[DFT-r2SCAN] Mg3O2Se in Immm: volume of the unit cell = 158.0 Å³, number of atoms in the cell = 12
[DFT-PBEsol] CuCo4Ni3 in P-4m2: unit cell volume (8 atoms) = 83.96 Å³
[rigid-ion Morse (force field)] ZrSiO4 in P2_12_12: unit-cell volume (12 atoms) = 126.4 Å³
[DFT-r2SCAN] Sr8Mg2Au in C2/m: unit cell volume (Z = 2) = 943.8 Å³
[MACE-MPA-0 (machine-learned potential)] PdSe2F in C222_1: volume of the conventional unit cell = 320.5 Å³, number of formula units Z = 4
[DFT-HSE06] Ba2SrIn in P4mm: conventional cell volume (Z = 1) = 201.6 Å³
[r²SCAN+D4] Ti2Nb4N3Cl4F2 in C2/m: cell volume V (30 atoms) = 471.3 Å³
[r²SCAN+rVV10] YCr2Si2 in I4/mmm: unit cell volume (Z = 2) = 168.0 Å³